We ran r²SCAN+rVV10 on ZrS3 (zirconium sulfide) in P2_1/m and found that its unit cell volume is 167.4 Å³, its number of atoms in the cell is 8 and its volume per atom is 20.92 Å³.
We ran GAM on intermetallic Al3Pt2 in P-3m1 and found that its volume of the unit cell is 81.85 Å³, its number of atoms in the cell is 5 and its volume per atom is 16.37 Å³.
We ran r²SCAN+rVV10 on Ni2PdO4 in Cmmm (remark: not the ground state) and found that its unit-cell volume is 147.7 Å³, its number of atoms in the cell is 14 and its volume per atom is 10.55 Å³.
We ran r²SCAN on Ni2InO4 in Fd-3m and found that its cell volume V is 612.1 Å³, its number of atoms in the cell is 56 and its volume per atom is 10.93 Å³.
We ran SevenNet-l3i5 (machine-learned potential) on Ta2CuAl in I4/mmm and found that its cell volume V is 126.6 Å³ and its number of atoms in the cell is 8.
When B2AsSb in P3m1 is calculated with rSCAN, the unit cell volume (4 atoms) is 63.58 Å³.
We ran r²SCAN+rVV10 on Tl4Pu3TiS8 (thallium plutonium titanium sulfide) in R-3m and found that its unit cell volume (hexagonal axes, Z = 3) is 1219 Å³.
We ran GGA-PBEsol on WCrO6 (tungsten chromium oxide) in Imma and found that its unit cell volume (32 atoms) is 455.1 Å³ and its volume per atom is 14.22 Å³.
When Ca2Ir2O7 (calcium iridium oxide) in Imma is calculated with r²SCAN, the conventional cell volume (Z = 4) is 531.5 Å³.
When Sc2B3H in R-3m is calculated with r²SCAN, the unit cell volume (hexagonal axes, Z = 6) is 349.6 Å³.
When Cs4RbKAs2 (cesium rubidium potassium arsenide) in P-62m is calculated with GGA-PBEsol, the unit cell volume is 1043 Å³ and the number of formula units Z is 3.
We ran r²SCAN on NaPt2Se3 (sodium platinum selenide) in R-3m and found that its volume of the conventional unit cell (hexagonal axes, 36 atoms) is 832.7 Å³.
We ran r²SCAN on BaAu2O2 (barium gold oxide) in I4_1/amd and found that its unit cell volume is 382.8 Å³ and its number of formula units Z is 4.
When Sn2SbO6 in P-1 is calculated with r²SCAN+rVV10, the unit cell volume (Z = 8) is 884.2 Å³.
We ran r²SCAN on M'-YTaO4 in P2/c and found that its unit cell volume (Z = 2) is 147.7 Å³.
When intermetallic Ba3Pd4Zn4 in I-43m is calculated with r²SCAN+SOC, the unit cell volume is 513.9 Å³ and the number of formula units Z is 2.